Crystal & Method & Remark & Result \\
\hline
film of Mo$_2$N on InAlP$_2$(110) & r2SCAN with HSE06 band edges & this method failed its lab check & electron barrier 1.01 eV; hole barrier 1.23 eV \\
film of Tm on InGaAs$_2$(110) & r2SCAN with HSE06 band edges & this method failed a lab check: a barrier's change between two contacts on one III–V crystal; this method failed a lab check: a barrier's change between two nitrides or other such compounds on Si or Ge; 4f levels left out & electron barrier -0.31 eV; hole barrier 0.83 eV \\
film of HfSi$_2$ on Si(111), with Ti segregation & r2SCAN with HSE06 band edges & this method failed its lab check & electron barrier 0.42 eV; hole barrier 0.70 eV \\
V(110) on La2O3(0001) (A-type sesquioxide structure) & r2SCAN+rVV10 with HSE06 band edges & - & electron barrier 1.00 eV \\
film of Cr on CdSe(0001) & r2SCAN with HSE06 band edges & this method failed a lab check: a barrier's change between two contacts on one III–V crystal; this method failed a lab check: a barrier's change between two nitrides or other such compounds on Si or Ge & electron barrier -0.635 eV; hole barrier 2.05 eV \\
monolayer h-BN on CuZn(110) & r2SCAN+rVV10 with HSE06 band edges & - & electron barrier 3.199 eV; hole barrier 2.422 eV \\
amorphous Nb0.7Mg0.3O2.05 on monolayer MoS2 & r2SCAN with hybrid band edges & a learned potential made the glass; this method failed its lab check & electron barrier 1.201 eV; hole barrier 2.256 eV \\
a-P$_2$Sr$_2$O$_7$/4H-SiC heterojunction & r2SCAN with hybrid band edges & a learned potential made the glass; this method failed a lab check: barrier for electrons & electron barrier 2.58 eV \\
film of Ni$_2$In$_3$ on 6H-SiC(0001) & r2SCAN with HSE06 band edges & this method failed its lab check & electron barrier 1.05 eV; hole barrier 1.85 eV \\
WSi$_2$(001)/Sr$_3$BiN(100) interface & r2SCAN+rVV10 with HSE06 band edges & this method failed a lab check: a barrier's change between two metals on one substrate & electron barrier 0.670 eV \\
K(110)/K$_2$S(111) interface & r2SCAN+rVV10 with HSE06 band edges & this method failed a lab check: a barrier's change between two metals on one substrate & electron barrier 0.310 eV; hole barrier 3.04 eV \\
TaS$_2$(0001)/InGaZnO$_4$(11-20) interface & r2SCAN+rVV10 with HSE06 band edges & this method failed a lab check: a barrier's change between two metals on one substrate & electron barrier 1.93 eV; hole barrier 1.06 eV \\
Ti$_2$GaN(0001)/Ga$_2$Se$_3$(010) interface & r2SCAN+rVV10 with HSE06 band edges & this method failed a lab check: a barrier's change between two metals on one substrate & electron barrier 0.70 eV; hole barrier 1.35 eV \\
film of VPd$_2$ on AlGaN$_2$(10-10) & r2SCAN with HSE06 band edges & this method failed its lab check & electron barrier 1.75 eV; hole barrier 2.44 eV \\
WC(10-10)/GaGeTe(0001) interface & r2SCAN+rVV10 with HSE06 band edges & this method failed a lab check: a barrier's change between two metals on one substrate & electron barrier 0.95 eV; hole barrier -0.15 eV \\
Fm-3m Al(100) on Amm2 KNbO3(100), fit 2 & r2SCAN+rVV10 with HSE06 band edges & this method failed a lab check: a barrier's change between two metals on one substrate & electron barrier -0.0425 eV; hole barrier 3.33 eV \\